CrF3 in Fd-3m was studied in r2SCAN+U, where its nearest-neighbour bond length d(Cr–F) equals 1.91 Å.
Within r2SCAN meta-GGA, RuCuCa2O6 in C2 is found to have a nearest-neighbour bond length d(Ru–O) of 1.92 Å, a nearest-neighbour bond length d(Cu–O) of 1.97 Å and a nearest-neighbour bond length d(Ca–O) of 2.29 Å.
Within r2SCAN+rVV10, Sr6Br5Cl7 in Amm2 is found to have a nearest-neighbour bond length d(Sr–Cl) of 2.86 Å and a nearest-neighbour bond length d(Sr–Br) of 3.01 Å.
Within r2SCAN meta-GGA, Al2Pd9V in P4/mmm is found to have a nearest-neighbour bond length d(Pd–Al) of 2.70 Å, a shortest Pd–Pd bond length of 2.72 Å and a nearest-neighbour bond length d(V–Pd) of 2.72 Å.